Simulation summary

## Li7Sn2 (Cmmm)
r2SCAN results
cell volume (Z = 4): 637.6 Å³
volume per atom: 17.71 Å³

## RhTa (No. 51)
r2SCAN results
cell volume (Z = 6): 187.5 Å³

## S4Sn5Te (No. 166)
PET-OMat-S (machine-learned potential) results
volume of the conventional unit cell (hexagonal axes): 792.8 Å³
number of formula units Z: 3

## AuCu4Sn (No. 5)
HSE12s results
unit cell volume (Z = 2): 176.5 Å³

## Si8GeC5Sn2 (P3m1)
MACE-MPA-0 (machine-learned potential) results
cell volume: 237.0 Å³
number of atoms in the cell: 16
volume per atom: 14.81 Å³

## AsBiLi2O6 (No. 146)
MACE-MPA-0 (machine-learned potential) results
cell volume (hexagonal axes, Z = 3): 342.8 Å³
volume per atom: 11.43 Å³

## F8MnSb (No. 15)
r2SCAN+U results
cell volume V: 538.4 Å³
number of formula units Z: 4

## Fe2NiRh5 (No. 139)
MACE-MPA-0 (machine-learned potential) results
volume of the unit cell (16 atoms): 217.1 Å³

## Heusler HfRu2Sn (No. 225)
r2SCAN results
unit cell volume: 262.6 Å³
number of atoms in the cell: 16

## ScGaSb2 (C2221)
PET-OMat-S (machine-learned potential) results
unit cell volume: 381.7 Å³
number of atoms in the cell: 16
volume per atom: 23.85 Å³

## F3K2Na (No. 139)
TM results
conventional cell volume: 200.1 Å³
number of formula units Z: 2

## GeC (P-6m2)
PET-OMat-S (machine-learned potential) results
volume of the unit cell: 22.89 Å³
number of atoms in the cell: 2

## Au2HgSeSnTe3 (No. 8)
PET-OMAD-S (machine-learned potential) results
unit cell volume: 499.9 Å³
number of formula units Z: 2
volume per atom: 31.24 Å³

## InGa2P2Sb (Cm)
PBEsol results
cell volume V (24 atoms): 590.0 Å³

## IrMnRhW (No. 119)
PET-OMat-S (machine-learned potential) results
remark: not the ground state
cell volume (Z = 2): 113.5 Å³
volume per atom: 14.19 Å³

## CsO8TmW2 (No. 15)
HSE06 results
conventional cell volume (Z = 4): 650.9 Å³
volume per atom: 13.56 Å³

## FeKMoO5 (No. 52)
r2SCAN results
volume of the conventional unit cell (32 atoms): 591.0 Å³

## O2SnZn (No. 99)
PBE+D3(BJ) results
unit-cell volume: 66.78 Å³
number of formula units Z: 1

## Pd2Pt2Si3Ge (Pm)
LDA results
volume of the conventional unit cell: 119.1 Å³
number of formula units Z: 1

## AlAsGa2InSb3 (No. 8)
PET-OMAD-S+D3(BJ) (machine-learned potential) results
cell volume V: 440.6 Å³
number of atoms in the cell: 16
volume per atom: 27.54 Å³

## Ir7W (No. 225)
r2SCAN results
volume of the unit cell: 458.9 Å³
number of formula units Z: 4
volume per atom: 14.34 Å³

## FeO2Zn (No. 43)
r2SCAN+U results
unit cell volume: 387.5 Å³
number of atoms in the cell: 32
volume per atom: 12.11 Å³

## Co4GeHf5 (No. 123)
PBEsol results
cell volume V: 156.6 Å³
number of formula units Z: 1
volume per atom: 15.66 Å³

## AlAs3Ga3P (No. 160)
r2SCAN+D3(BJ) results
volume of the conventional unit cell (hexagonal axes): 527.9 Å³
number of formula units Z: 3
volume per atom: 22.00 Å³